{"compound": "cubic ZrPtZnIn", "space_group": "F-43m", "method": "r2SCAN", "number of electrons in occupied 4d states per Zr atom": 3.3, "mean energy of the filled zirconium 4d states measured from the Fermi level [eV]": -3.08, "number of electrons in occupied 5d states per Pt atom": 9.0, "mean energy of the filled platinum 5d states measured from the Fermi level [eV]": -4.12, "number of electrons in occupied 3d states per Zn atom": 9.9, "mean energy of the filled zinc 3d states measured from the Fermi level [eV]": -8.27}